First-principles data

1. hexagonal La$_2$O$_3$, complex formed by a Sr substitutional on La and a Sr substitutional on La: HSE06 metastable transition level ε(-1/-2) measured from the VBM 0.75 eV, metastable transition level ε(-1/-2) measured down from the CBM 4.56 eV
2. cubic CdTe, complex formed by a P substitutional on Te and a P substitutional on Te: HSE06 metastable transition level ε(-1/-2) measured from the VBM 0.38 eV, metastable transition level ε(-1/-2) measured down from the CBM 1.14 eV
3. m-HfO$_2$, complex formed by a Ca substitutional on Hf and a S substitutional on O: r²SCAN metastable transition level ε(+3/+2) measured from the VBM 0.32 eV, metastable transition level ε(+2/+1) measured from the VBM 1.40 eV, metastable transition level ε(+1/0) measured from the VBM 0.91 eV, metastable transition level ε(0/-1) measured from the VBM 2.23 eV, metastable transition level ε(-1/-2) measured from the VBM 1.54 eV
4. sapphire (Al$_2$O$_3$), complex formed by an Y substitutional on Al and a native O interstitial: r²SCAN metastable transition level ε(0/-1) measured from the VBM 3.25 eV
5. anatase TiO$_2$, complex formed by a N substitutional on O and an Y substitutional on Ti: r²SCAN (remark: N_O–Y_Ti(+6) may not be converged; the host may rearrange around N_O–Y_Ti(+6)) metastable transition level ε(+6/+5) measured from the VBM 0.93 eV
6. beta-Ga2O3 [C2/m], N on O's site next to Si on Ga's site: HSE06 (remark: N_O–Si_Ga(+5) is lower with its parts further apart; N_O–Si_Ga(+5) has rearranged away from the named sites; the host may rearrange around N_O–Si_Ga(+5); N_O–Si_Ga(+5) may not be converged) metastable transition level ε(+5/+4) measured from the VBM 1.17 eV, metastable transition level ε(+5/+4) measured down from the CBM 3.02 eV